DFT results

rhombohedral Ga3In3PAs5 in No. 146 | MACE-MPA-0 (machine-learned potential) | incompressibility 55 GPa
tetragonal In5Nb2(100) slab in No. 127, 5.0 Å film | rev-vdW-DF2 | density of electronic states g(E) within roughly 0.2 eV on either side of the Fermi level 0.954 states/eV per atom
rhombohedral Zn4SeS3 in No. 160, v_S center | the study of a defect in DD-RSH-CAM (with r²SCAN's lattice and size correction) | defect acceptor level above the VBM (DD-RSH-CAM) 2.97 eV | distance of the deepest charge transition level from the closer band edge, calculated with DD-RSH-CAM 1.52 eV | DD-RSH-CAM depth of the anion-vacancy donor level below the CBM 1.76 eV
orthorhombic LaTlGeSe4 in No. 61, Mg_La center, in the growth that favours it most | r²SCAN+rVV10 with HSE06 band edges | energy of defect formation with the Fermi level at the gap centre 0.55 eV
monoclinic MoOCl2 (molybdenum oxydichloride) in No. 12 | r²SCAN+D4 | volume 19.2 Å^3/atom
RbCrN2 in Fd-3m, spin-orbit: if heavy | r²SCAN with the coupling to phonons | linear specific heat coefficient γel (r2SCAN, incl. any SOC correction) 5.82 mJ/(mol K²)
Ti2MoPd in P4/mmm | MACE-MPA-0 (machine-learned potential) | incompressibility 154 GPa
orthorhombic Sc4CSeS2 in No. 74, Imma order with 62% unlike pairs | r2SCAN | E_form -1.78 eV per atom